Computed values

When HfSnTe3 (Pnma, no. 62) is calculated with r2SCAN+rVV10, the volume is 32.8 Å³/atom.
When electrons in KBe2B3O7 (C2/c) is calculated with r2SCAN + SOC, the highest power factor over relaxation time (300 K) is 3.3 ×10¹⁰ W/(m K² s), the highest power factor over relaxation time (600 K) is 9.0 ×10¹⁰ W/(m K² s) and the highest power factor over relaxation time (900 K) is 16 ×10¹⁰ W/(m K² s).